Simulation summary

1. Mg4VO5 [R-3m], temperature: 300: r2SCAN+U share of the heat-carrying phonons' scattering that is by four-phonon collisions at 300 K by the Boltzmann equation in r2SCAN+U 8.4 %, free path beyond which half of the heat is carried at 300 K by the Boltzmann equation in r2SCAN+U 24.9 nm, rise in the lattice thermal conductivity in r2SCAN+U at 300 K with one isotope of each element 9.2 %